| Crystal | Symmetry | System | Theory | Result |
|---|---|---|---|---|
| Tl7Th6F31 | R3 | element: F | PET-MAD, harmonic, at constant volume, on a structure that the potential relaxed and DFT didn't | constant-volume heat capacity CV at 298 K (MLIP, harmonic approximation) 1003 J/(mol K) |
| Al₂Ru₃La₅ | I2₁3, cubic | - | DFT-r2SCAN | vibrational entropy at 50 K 73 J/(mol K); vibrational entropy at 100 K 183 J/(mol K); vibrational entropy at 200 K 331 J/(mol K); vibrational entropy at 298 K 425 J/(mol K); vibrational entropy at 600 K 596 J/(mol K); vibrational entropy at 1000 K 723 J/(mol K) |
| Ni₃IrZr₂ | R3̄m, rhombohedral | - | PBEsol+DMFT | coefficient of the T-linear term in the electronic heat capacity 12.582 mJ/(mol K²) |
| Y₆C₄Te | Cmcm, orthorhombic | - | DFT-r2SCAN | convex hull distance ΔE_hull 54 meV per atom; cohesion energy 5.85 eV/atom; Fermi-level density of states 0.22 per eV per atom; γ_band 5.6 mJ/(mol K²); crystal density 5.40 g/cm3; E_form (SOC) -0.627 eV/atom |